Simulation summary

Formula & Functional & Remark & ΦBn [eV] & ΦBp [eV] & lab value \\
\hline
iridium monosilicide/SiGe(001) stack & r2SCAN with HSE06 band edges & - & 0.754 & 0.280 & - \\
Nb on GaN(0001) & r2SCAN with HSE06 band edges & this method failed its lab check & -0.04 & 3.19 & Nb on GaN: Schottky barrier for electrons = 0.63 eV (n-type, ideality factor 1.5) \\
Ta3Au on GaP(110) & r2SCAN with HSE06 band edges & this method failed its lab check & 1.20 & 1.04 & - \\
Im-3m K(110) on P-6m2 InSe(0001) & r2SCAN+rVV10 with HSE06 band edges & this method failed a lab check: a barrier's change between two metals on one substrate & 0.0580 & 1.04 & - \\